crystal, symmetry, method, conventional cell volume (56 atoms) [Å³]
ZnCo₄Fe₆GeO₁₆, Cm, r²SCAN+U, 599.8